Calculated properties

monoclinic Ho3SbO3 (#12)
functional: r²SCAN
formation enthalpy: -3.17 eV/atom

tetragonal MgAg2GeTe4 (#121)
functional: PBEsol
formation enthalpy: -0.21 eV/atom

rhombohedral silver phosphate (Ag3PO4) (#161)
functional: r²SCAN
formation enthalpy: -1.22 eV/atom
measured: Ag3PO4 (P-43n): formation enthalpy -1005 kJ/mol (298 K)

InGaPSb (R3m)
functional: r²SCAN
formation enthalpy: -0.23 eV/atom

MgHf (Pmmn)
functional: r²SCAN
formation enthalpy: 0.03 eV/atom

rhombohedral cobalt(II) perchlorate (Co(ClO4)2) (#148)
functional: r2SCAN+rVV10
formation enthalpy: -0.20 eV/atom

tetragonal CsAgBr2 (#129)
functional: PBEsol+D3(BJ)
formation enthalpy: -1.26 eV/atom

Ba2GaTaO6 (Fm-3m)
functional: PBE0
formation enthalpy: -2.85 eV/atom

orthorhombic Sc2S2Te (#71)
functional: AM05
formation enthalpy: -1.63 eV/atom

orthorhombic TiMoGe4 (#65)
functional: HSE06
remark: doubtful: it includes the strain energy of another functional's geometry
formation enthalpy: -0.22 eV/atom

triclinic PuS2O9 (#2)
functional: r²SCAN
formation enthalpy: -1.81 eV/atom

CaCo2ZnGe2 (P-3m1)
functional: r²SCAN
formation enthalpy: -0.30 eV/atom

trigonal TiMo3Fe8 (#156)
functional: r²SCAN
formation enthalpy: 0.07 eV/atom

orthorhombic Ti3Pt4Cu (#51)
functional: r²SCAN
formation enthalpy: -0.87 eV/atom

BeAg2SiS4 (I-4)
functional: HSE06
remark: doubtful: it includes the strain energy of another functional's geometry
formation enthalpy: -0.66 eV/atom

corundum-type Mg4Ta2O9
functional: PBEsol
formation enthalpy: -2.89 eV/atom